Simulation summary

At the r2SCAN+rVV10 level, Mg2CoSe3 [Pmn21] shows a unit cell volume (72 atoms) of 1476 Å³.
At the SevenNet-l3i5 (machine-learned potential) level, cubic Pd-Ni compound PdNi [Fd-3m] shows a conventional cell volume of 429.9 Å³ and a number of formula units Z of 16.